First-principles data

PBEsol run on CsTaH6 (cesium tantalum hydride) (R-3) finished: formation energy = 0.5 eV/atom
PBEsol run on Sr3SSe2 (P-3m1) finished: static dielectric constant = 12
PET-OMat-S (machine-learned potential) run on Ga5PAs3Sb (R3m), +1.5% uniaxial strain along [11-20] finished: energy relative to the unstrained cell = 1.502 meV/atom, uniaxial stress, positive in tension = 1.307 GPa
r2SCAN+U run on Ni2MnIrO8 (Cmmm) finished: states at Fermi level with spin-orbit coupling = 0.29 per eV per atom